Computed values

[rev-vdW-DF2] cubic ordered Zr3In0.5Al0.5 in #200: unit cell volume (8 atoms) = 172.0 Å³
[r2SCAN+rVV10] monoclinic Cd3 Cl7 Tl1 in #12: unit cell volume (Z = 2) = 537.7 Å³
[DFT (PBEsol)] hexagonal Al2 Ca1 Ni3 in #191: unit cell volume (6 atoms) = 88.40 Å³, volume per atom = 14.73 Å³
[DFT (r2SCAN)] VFeCoGa in F-43m: unit cell volume (16 atoms) = 189.6 Å³
[DFT (r2SCAN)] hexagonal Hf2 Re3 Rh1 in #194: unit cell volume = 202.1 Å³, number of formula units Z = 2, volume per atom = 16.84 Å³
[r2SCAN+rVV10] PdBrCl in Pc: unit cell volume (6 atoms) = 140.6 Å³
[DFT (r2SCAN)] triclinic As4 Ir1 Ni3 Se4 in #1: unit cell volume (12 atoms) = 206.0 Å³
[SevenNet-0 (machine-learned potential)] gold (Au): unit cell volume = 72.58 Å³, number of atoms in the cell = 4, volume per atom = 18.14 Å³
[r2SCAN+rVV10] trigonal As4 Ge1 S1 Te6 in #164: unit cell volume (12 atoms) = 321.6 Å³
[DFT (r2SCAN)] tetragonal ordered Sr0.5Ca0.5HfO3 in #137: unit cell volume = 528.8 Å³, number of atoms in the cell = 40, volume per atom = 13.22 Å³
[optB88-vdW] ε-zirconium dihydride: unit cell volume = 55.36 Å³, number of atoms in the cell = 6
[DFT (r2SCAN)] CsIBr2 in R-3m: unit cell volume (hexagonal axes, 12 atoms) = 489.4 Å³, volume per atom = 40.78 Å³
[GFN1-xTB (tight binding)] rhombohedral Ge1 Si7 in #160: unit cell volume (hexagonal axes) = 533.6 Å³, number of formula units Z = 3, volume per atom = 22.23 Å³
[DFT (PBEsol)] trigonal C2 Si1 V1 in #156: unit cell volume (12 atoms) = 129.6 Å³
[r2SCAN+rVV10] monoclinic lithium perchlorate (LiClO4) in #11: unit cell volume = 141.5 Å³, number of atoms in the cell = 12
[DFT-LDA] trigonal C2 Ge2 Hf1 Si3 in #156: unit cell volume (8 atoms) = 117.6 Å³, volume per atom = 14.70 Å³
[PET-OMat-S (machine-learned potential)] rhombohedral Mg1 N2 Ti1 in #166: unit cell volume (hexagonal axes) = 119.6 Å³, number of atoms in the cell = 12, volume per atom = 9.964 Å³
[MACE-MPA-0 (machine-learned potential)] trigonal Al2 O9 Ti1 Y3 in #164: unit cell volume (Z = 1) = 161.4 Å³
[MACE-MPA-0 (machine-learned potential)] orthorhombic Al1 Co2 Cu1 in #69: unit cell volume = 185.7 Å³, number of atoms in the cell = 16, volume per atom = 11.61 Å³
[vdW-DF-cx] trigonal lutetium oxyselenide (Lu2O2Se) in #164: unit cell volume = 80.70 Å³, number of formula units Z = 1, volume per atom = 16.14 Å³
[DFT (PBEsol)] monoclinic ordered Sn0.5Si0.125Ge0.375 in #8: unit cell volume = 449.7 Å³, number of atoms in the cell = 16, volume per atom = 28.11 Å³
[EAM (force field)] tetragonal Ag2 Co1 Cu2 in #139: unit cell volume = 141.9 Å³, number of atoms in the cell = 10
[r2SCAN+U] CuNiO2 in C2/m: unit cell volume (Z = 2) = 76.96 Å³, volume per atom = 9.620 Å³
[DFT (PBEsol)] monoclinic Al4 In2 P1 Sb5 in #8: unit cell volume = 705.8 Å³, number of atoms in the cell = 24
[DFT (r2SCAN)] monoclinic Al1 Co1 Ni1 Si2 in #6: unit cell volume (20 atoms) = 245.1 Å³, volume per atom = 12.26 Å³
[DFT (r2SCAN)] Cd3Sb5O14 in R-3m: unit cell volume (hexagonal axes, Z = 3) = 850.7 Å³, volume per atom = 12.89 Å³
[r2SCAN+U] cubic bismuth titanate (Bi4Ti3O12) in #220: unit cell volume = 1261 Å³, number of atoms in the cell = 76, volume per atom = 16.59 Å³
[HSEsol] tetragonal Ba1 Ge1 Rh1 Si2 in #107: unit cell volume (10 atoms) = 192.1 Å³
[DFT (PBEsol)] rhombohedral Co3 Ni3 Pt2 in #160: unit cell volume (hexagonal axes) = 284.7 Å³, number of formula units Z = 3, volume per atom = 11.86 Å³
[DFT (r2SCAN)] orthorhombic Ba1 Cu1 Lu1 S3 in #63: unit cell volume (24 atoms) = 540.0 Å³
[MACE-MPA-0+D3(BJ) (machine-learned potential)] monoclinic C5H4O3 in #14 (remark: doubtful: it relaxed to a cell whose proportions differ from the given one's by over 8%): unit cell volume = 539.5 Å³, number of formula units Z = 4
[DFT (r2SCAN)] tetragonal La1 Ni2 Sn2 in #129: unit cell volume = 203.3 Å³, number of atoms in the cell = 10